{"compound": "tetragonal dihafnium silicide", "space_group": "I4/mcm, #140", "system": "(001) in-plane biaxial strain of +2.4%, no out-of-plane cell relaxation", "method": "r²SCAN", "remark": "without LO-TO splitting", "highest zone-center phonon frequency [cm⁻¹]": 325}
{"compound": "tetragonal AgMg2GeTe4", "space_group": "I-42m, #121", "method": "r²SCAN+rVV10", "colour CIELAB (L*)": 56, "colour CIELAB (a*)": 6, "colour CIELAB (b*)": 0.00, "colour CIELAB (C*)": 6}
{"compound": "tetragonal LaNiGa3", "space_group": "I4mm, #107", "method": "mBEEF", "density of states within about 0.2 eV of the Fermi level [states/eV per atom]": 0.478}
{"compound": "cubic Cr3PtN", "space_group": "Pm-3m, #221", "system": "platinum-site tin, dopant: Sn, 25%", "method": "r²SCAN", "remark": "not the ground state; doubtful", "density of states within about 0.4 eV of the Fermi level [states/eV per atom]": 0.966}